Task: estimate the r2SCAN+U result for CuFe2O2F4 (space group P42/mnm).
Answer: net magnetic moment 0.00 μB per formula unit

Q: What does vdW-DF-cx give for Bi2HgTe4 (space group R-3m)?
A: The net magnetic moment is 0.00 μB per formula unit.

Task: estimate the r²SCAN result for GdPd2Au2 (space group C2/m).
Answer: net magnetic moment 7.24 μB per formula unit

Q: What does r2SCAN+rVV10 give for RbMnP2S7 (space group C2)?
A: The net magnetic moment is 4.00 μB per formula unit.